Calculated properties

Ca1 I3 In1 (Pnma, #62), interstitial hydrogen by the study of a defect in DD-RSH-CAM (with r2SCAN's lattice and size correction) → defect's donor level by DD-RSH-CAM, below the conduction-band bottom 2.49 eV, defect's acceptor level by DD-RSH-CAM, above the valence-band top 1.79 eV, defect's deepest level by DD-RSH-CAM, from the nearer band edge 1.79 eV, formation energy of interstitial H⁺ at the valence-band top, from H2 gas, by DD-RSH-CAM 0.46 eV